With revPBE, we obtain for tetragonal Al1 Ga2 P3 (No. 119) a volume of the conventional unit cell (Z = 2) of 258.4 Å³.
Calculations on tetragonal Hf1 O6 Pb2 Ti1 (No. 123) with SevenNet-0+D3(BJ) (machine-learned potential) yield a unit-cell volume (10 atoms) of 132.6 Å³.